Calculated properties

According to DFT-r2SCAN, trigonal CaScRuO6 [P-31c] has an average QTAIM atomic volume of Ca of 12.2 Å3, an average QTAIM atomic volume of Sc of 8.3 Å3, an average QTAIM atomic volume of Ru of 8.8 Å3 and an average QTAIM atomic volume of O of 14.5 Å3.

At the DFT-r2SCAN level, monoclinic Ti4Cr2C3P3 [C2/c] shows an average QTAIM atomic volume of Ti of 8.5 Å3, an average QTAIM atomic volume of Cr of 8.9 Å3, an average QTAIM atomic volume of C of 12.3 Å3 and an average QTAIM atomic volume of P of 18.3 Å3.

According to r2SCAN+rVV10, rhombohedral Rb4U3PuTe8 [R-3m] has an average QTAIM atomic volume of Rb of 29.9 Å3, an average QTAIM atomic volume of U of 24.8 Å3, an average QTAIM atomic volume of Pu of 24.1 Å3 and an average QTAIM atomic volume of Te of 50.3 Å3.

According to DFT-r2SCAN, orthorhombic Hf2RuPt5 [Pbam] has an average QTAIM atomic volume of Hf of 11.4 Å3, an average QTAIM atomic volume of Ru of 15.4 Å3 and an average QTAIM atomic volume of Pt of 17.7 Å3.